Computed values

We ran rVV10 on FeCoPd6 in P4/mmm, no. 123 (-2.25% biaxial strain in the (001) plane, other dimensions held) and found that its calculated energy band gap is 0.00 eV.